monoclinic Au2CaF12 [C2] was studied in r2SCAN+rVV10, where its shear modulus μ equals 7.8 GPa, its Young's modulus (Y) equals 20.7 GPa, its Poisson ratio equals 0.33, its density ρ equals 5.24 g/cm^3, its bulk modulus (K) equals 19.7 GPa and its universal elastic anisotropy index equals 1.5.

Within r²SCAN, cubic SnBi12O20 [I23] is found to have a shear modulus μ of 33.8 GPa, a Young's modulus (Y) of 85.5 GPa, a Poisson ratio of 0.26, a density ρ of 9.06 g/cm^3, a bulk modulus (K) of 60.1 GPa and a universal elastic anisotropy index of 0.51.